DFT results

| Crystal | Space group | Theory | Remark | Result |
|---|---|---|---|---|
| HfV2O4 | I4_1/amd | HSE03 | - | net moment per formula unit 0.00 μB |
| MnAc2O4 | I4/mmm | GGA-PBEsol | other calculations of this phase find no net moment | net magnetisation per formula unit 3.65 μ_B |
| CaNi2O4 | I41/a | r2SCAN+U | - | total magnetic moment 0.00 μB per formula unit |
| CeIBr2 | Cmcm | r2SCAN+U | the magnetic order is undecided | magnetic moment per formula unit 1.0 μB |